DFT results

r2SCAN meta-GGA gives A15 AlNb3 in Pm-3n, cubic a nearest-neighbour spacing d(Nb–Nb) of 2.59 Å and a nearest-neighbour Nb–Al distance of 2.90 Å. r2SCAN meta-GGA gives AuAg2Pd6 in Fmmm, orthorhombic a nearest-neighbour spacing d(Pd–Pd) of 2.77 Å, a nearest-neighbour spacing d(Ag–Ag) of 2.78 Å and a nearest-neighbour Ag–Au distance of 2.80 Å. r2SCAN meta-GGA gives Cr2MnTl3S6 in C2/m, monoclinic a nearest-neighbour Cr–S distance of 2.44 Å, a nearest-neighbour Mn–S distance of 2.44 Å and a nearest-neighbour Tl–S distance of 3.15 Å. r2SCAN meta-GGA predicts that La2O4 in C2/m, monoclinic has a nearest-neighbour spacing d(O–O) of 1.48 Å and a nearest-neighbour La–O distance of 2.41 Å. r2SCAN meta-GGA gives Ba2HF10P in P-1, triclinic a nearest-neighbour H–F distance of 1.14 Å, a nearest-neighbour P–F distance of 1.61 Å and a nearest-neighbour Ba–F distance of 2.53 Å. r2SCAN meta-GGA gives ordered Ba0.5Sr0.5Si in Pmc21, orthorhombic a nearest-neighbour spacing d(Si–Si) of 2.48 Å, a nearest-neighbour Sr–Si distance of 3.33 Å and a nearest-neighbour Ba–Si distance of 3.36 Å. r2SCAN meta-GGA gives CaNb2O6 in P-31m a nearest-neighbour Nb–O distance of 1.99 Å and a nearest-neighbour Ca–O distance of 2.40 Å. r2SCAN+rVV10 gives CaNaSb in P-62m, hexagonal a nearest-neighbour Na–Sb distance of 3.04 Å and a nearest-neighbour Ca–Sb distance of 3.31 Å. r2SCAN meta-GGA predicts that Ag4Mg3La2 in Cmce, orthorhombic has a nearest-neighbour Mg–Ag distance of 2.74 Å and a nearest-neighbour La–Ag distance of 3.19 Å. r2SCAN meta-GGA predicts that Ru3Co3Y2B4 in P2/m, monoclinic has a nearest-neighbour Co–B distance of 2.10 Å, a nearest-neighbour Ru–B distance of 2.17 Å and a nearest-neighbour Y–B distance of 2.95 Å. r2SCAN meta-GGA gives NiY2Ge6 in Cmmm, orthorhombic a nearest-neighbour Ni–Ge distance of 2.43 Å, a nearest-neighbour spacing d(Ge–Ge) of 2.54 Å and a nearest-neighbour Y–Ge distance of 2.97 Å. r2SCAN meta-GGA predicts that Ga4Ir4Ba3 in I-43m, cubic has a nearest-neighbour Ir–Ga distance of 2.49 Å and a nearest-neighbour Ba–Ga distance of 3.24 Å.